Computed values

NpBi3Rb3S8 (space group R-3m, #166) | r²SCAN+rVV10 | main component V_zz of the EFG tensor at Rb -5.51 ×10²¹ V/m² | Rb-site field-gradient asymmetry parameter 0.38 | Rb quadrupolar coupling constant C_Q (absolute value) 17.8 MHz | Rb NQR frequency ν_NQR (highest line) 9.11 MHz | main component V_zz of the EFG tensor at Bi 5.85 ×10²¹ V/m² | Bi-site field-gradient asymmetry parameter 0.88
HfZrO4 (space group P21/c) | r²SCAN | electronic contribution to the dielectric constant from r2SCAN 4.52
GaAuTe2 (space group P1, #1) | r²SCAN+rVV10 | effective mass of electrons at an angle of 17° to [1−1−1] 0.21 mₑ | electron effective mass at 14° from the b axis 0.38 mₑ | effective mass of electrons at an angle of 19° to [101] 1.0 mₑ
CsCl-type TmTl(100)/cubic Ba2MgWO6(100) interface | r²SCAN+rVV10 (remark: this method failed a lab check: work of separation) | work of separation W_sep 3.33 J/m²
Ca0.754Sr0.246O (space group Fm-3m, #225), chemically disordered alloy | HSE06 | calculated VBM–CBM gap 5.1 eV
Sc2C (space group R-3m, #166) | r²SCAN | formation energy -0.6 eV atom⁻¹
Ir8Fe (space group I4/mmm, #139) | r²SCAN | formation energy 0.0 eV atom⁻¹
ZnAl10O16 (space group R3m), at 300 K | r²SCAN | lattice contribution to the thermal conductivity parallel to a 22 W/(m K) | lattice thermal conductivity along the b axis 22 W/(m K) | c-axis lattice thermal conductivity 22 W/(m K)
ZrYAs2 (space group R-3m, #166) | r²SCAN | mean Bader charge on yttrium atoms 1.75 e | mean Bader charge on zirconium atoms 1.74 e | mean Bader charge on arsenic atoms -1.75 e
InPt3Mg2La3 (space group Amm2, #38) | r²SCAN | maximum ρλ over the transport axes 34.5 ×10⁻¹⁶ Ω m²
Au7Ag4Pd (space group P-3m1, #164) | r²SCAN | ρ 15.45 g/cm^3 | decomposition energy (negative if stable) 22 meV per atom | cohesive energy E_c 3.36 eV atom⁻¹ | density of states at the Fermi level 0.30 per eV per atom
HgCs2Po2 (space group C2/m, #12), ε_[001] = +1%, uniaxial | HSE06 | calculated smallest direct gap 1.834 eV